Computed values

1. Sr3BaCl4Br4 [I4mm]: r²SCAN unit cell volume 774.4 Å³, number of formula units Z 2